Calculated properties

## monoclinic PdPoI2 (P2_1/m)
r2SCAN+rVV10 results
N(EF) with SOC: 0.018 per eV per atom

## NiOsF6 (R-3), 189Os Mössbauer spectrum
r²SCAN results
Os IS (vs. 189Ir source): 1.66 mm/s

## trigonal Mn2ZnK3F9 (P-3m1)
r2SCAN+U results
mean combined spin moment of each Mn atom and the polarization it induces: 5 Bohr magnetons

## tetragonal Al3Li (I4/mmm)
r²SCAN results
heat of formation: -0.07 eV per atom

## tetragonal Sn2MoNb4Si (I4/mcm)
r²SCAN results
number of electrons in occupied 4d states per Nb atom: 4.4
centre of gravity of the occupied Nb 4d states with respect to the Fermi energy: -2.34 eV
number of electrons in occupied 4d states per Mo atom: 5.3
centre of gravity of the occupied Mo 4d states with respect to the Fermi energy: -2.51 eV
number of electrons in occupied 5s states per Sn atom: 1.2
centre of gravity of the occupied Sn 5s states with respect to the Fermi energy: -8.56 eV

## LiGaUBr6 (P-31c)
r2SCAN+U results
mean atomic volume: 32.9 Å³/atom

## GaZrMoO6 (P42nm)
r2SCAN+U results
1D u_rms(Ga) at 0 K: 0.037 Å
1D u_rms(Zr) at 0 K: 0.036 Å
1D u_rms(Mo) at 0 K: 0.031 Å
1D u_rms(O) at 0 K: 0.054 Å

## hexagonal Ca3SbBO3 (P6_3/mmc), vacant O site (VO)
HSE06 results
E(2+/+) - E_VBM: 0.61 eV
E_CBM - E(2+/+): 2.29 eV
E(+/0) - E_VBM: 0.84 eV
E_CBM - E(+/0): 2.06 eV

## MnIn2GeO6 (R3)
r2SCAN+U results
net magnetic moment μ: 0.00 μ_B/atom

## trigonal ordered MoSe0.5S1.5 (P3m1), Ni incorporated on the Mo sublattice (NiMo), site 1b at 1/3 2/3 0.49
r2SCAN+rVV10 with HSE06 band edges results
E(+/0) - E_VBM: 0.16 eV
E_CBM - E(+/0): 1.01 eV
E(0/−) - E_VBM: 0.72 eV
E_CBM - E(0/−): 0.45 eV

## tetragonal Zn2PdHf2 (P4/mbm)
r²SCAN results
remark: elastically unstable
C11: 145 GPa
C12: 179 GPa
C13: 110 GPa
C33: 181 GPa
C44: 96.2 GPa
C66: 72.7 GPa

## orthorhombic Ga6Zr5 (Cmmm)
r²SCAN results
interband contribution to ε2 at 0.5 eV: 42
interband contribution to ε2 at 0.75 eV: 29
interband contribution to ε2 at 1 eV: 23
interband contribution to ε2 at 1.25 eV: 24
interband contribution to ε2 at 1.5 eV: 22
interband contribution to ε2 at 2 eV: 15

## TaAs2(10-1) [C2/m]/YNiSb(110) [F-43m] interface
r2SCAN+rVV10 results
shortest film–substrate distance: 2.25 Å
interface dipole potential: 1.35 eV

## KF(100) [Fm-3m]/Si(100) [Fd-3m] interface, coincidence cell 3
r2SCAN+rVV10 results
work of separation W_sep: 0.437 J/m^2
shortest film–substrate distance: 1.71 Å
interface dipole potential: -2.35 eV

## monoclinic FeHf2Ge (P2_1/m)
r2SCAN+SOC results
Fe orbital magnetic moment (spin quantization axis along b): 0.062 Bohr magnetons

## MnTa2S6 (C2/m), sheet, 2 layers
LDA results
DOS within ~0.2 eV of EF: 0.318 states/eV per atom
spin polarization ratio near the Fermi energy: -61.57 %
highest spin moment of any atom: 1.438 Bohr magnetons